Calculated properties

Crystal, Space group, Functional, Unit-cell volume [Å³], Number of formula units Z, Volume per atom [Å³]
Y4Mg6Si3Ge, "P1, triclinic", DFT (r2SCAN), 310.9, 1, 22.21